DFT results

With r²SCAN, we obtain for Ta4NiIr in I422 a mean interband ε2 from 800 to 2500 nm of 48.

Calculations on LiPa2Pt3 in C2/m with r²SCAN yield a mean interband ε2 from 800 to 2500 nm of 37.

With r²SCAN, we obtain for tetragonal AuRuNb2 in P4/mmm a mean interband ε2 from 800 to 2500 nm of 44.

With r²SCAN, we obtain for tetragonal Zn3Pd4Ti in I4/mmm a mean interband ε2 from 800 to 2500 nm of 36.

With r²SCAN, we obtain for rhombohedral PrCeN2 in R-3m a mean interband ε2 from 800 to 2500 nm of 9.7.

Calculations on tetragonal RhMn2V in P4/mmm with r²SCAN yield a mean interband ε2 from 800 to 2500 nm of 23.

With r²SCAN, we obtain for orthorhombic Bi2Pd8Se in Immm a mean interband ε2 from 800 to 2500 nm of 37.

Calculations on orthorhombic GaZnZrMg in Pmmm with r²SCAN yield a mean interband ε2 from 800 to 2500 nm of 21.

Calculations on SrAg2Al5 in Immm with r²SCAN yield a mean interband ε2 from 800 to 2500 nm of 24.

Calculations on NiRhZnGe in I-4m2 with r²SCAN yield a mean interband ε2 from 800 to 2500 nm of 21.

Calculations on Y8CTe3S3 in R-3m with r²SCAN+rVV10 yield a mean interband ε2 from 800 to 2500 nm of 18.

Calculations on Y2Rh4Ge3 in Cmce with r²SCAN yield a mean interband ε2 from 800 to 2500 nm of 38.

With r²SCAN, we obtain for tetragonal ordered LaZn2In0.5Al1.5 in P-4m2 a mean interband ε2 from 800 to 2500 nm of 26.

Calculations on orthorhombic AlCu5Pd2 in Pbam with r²SCAN yield a mean interband ε2 from 800 to 2500 nm of 56.

With r²SCAN, we obtain for Hf6PtZn5 in Immm a mean interband ε2 from 800 to 2500 nm of 37.

With r²SCAN, we obtain for Nd3Cu4Ge4 in Immm a mean interband ε2 from 800 to 2500 nm of 19.

With r²SCAN, we obtain for tetragonal Sn2AlPd9 in P4/mmm a mean interband ε2 from 800 to 2500 nm of 37.

With r²SCAN, we obtain for rhombohedral Ru4V3Si in R-3m a mean interband ε2 from 800 to 2500 nm of 35.

With r²SCAN, we obtain for tetragonal Ir2CoTi3 in P4/mmm a mean interband ε2 from 800 to 2500 nm of 31.

With r²SCAN, we obtain for orthorhombic InY2Si2 in Pbam a mean interband ε2 from 800 to 2500 nm of 32.

With r²SCAN, we obtain for orthorhombic Rh2SiSb in Pmn2_1 a mean interband ε2 from 800 to 2500 nm of 11.

Calculations on monoclinic CuIr2Y2 in C2/c with r²SCAN yield a mean interband ε2 from 800 to 2500 nm of 33.

With r²SCAN, we obtain for tetragonal ordered W0.75Mo0.25Cr in P4/mmm a mean interband ε2 from 800 to 2500 nm of 49.

With r²SCAN, we obtain for orthorhombic Al3Ac2Si in Pmm2 a mean interband ε2 from 800 to 2500 nm of 20.

With r²SCAN, we obtain for SrLaAuZn in F-43m a mean interband ε2 from 800 to 2500 nm of 27.

Calculations on hexagonal Ni7Cr in P-6m2 with r²SCAN yield a mean interband ε2 from 800 to 2500 nm of 63.

Calculations on tetragonal Ru2Ta2Y in I4/mmm with r²SCAN yield a mean interband ε2 from 800 to 2500 nm of 32.

With r²SCAN, we obtain for La2RuPt3Si4 in P-4m2 a mean interband ε2 from 800 to 2500 nm of 28.

With r²SCAN, we obtain for Hf2CuSi4 in Cmcm a mean interband ε2 from 800 to 2500 nm of 34.

With r²SCAN, we obtain for monoclinic Pd6Ba2GeSb in C2/m a mean interband ε2 from 800 to 2500 nm of 22.

With r²SCAN, we obtain for Mn2RhPt in I4/mmm a mean interband ε2 from 800 to 2500 nm of 25.

With r²SCAN, we obtain for orthorhombic Ba3Si4 in Immm a mean interband ε2 from 800 to 2500 nm of 18.